- CuHfO3 (space group P21): r2SCAN meta-GGA conventional cell volume 233.2 Å³, number of atoms in the cell 20
- KGaF4 (space group I-4m2): revPBE conventional cell volume (12 atoms) 232.7 Å³
- B1 ZnO: WC conventional cell volume 77.60 Å³, number of atoms in the cell 8
- Th3N4 (space group R-3m): HSE06 hybrid DFT conventional cell volume (hexagonal axes) 352.6 Å³, number of formula units Z 3